Simulation summary

| formula | symmetry | theory | result |
|---|---|---|---|
| Nb2WO8 | Pmn21 | r²SCAN | volume of the conventional unit cell 308.2 Å³; number of formula units Z 2 |
| MnPdGe | P-62m | r²SCAN | unit cell volume 139.1 Å³; number of atoms in the cell 9 |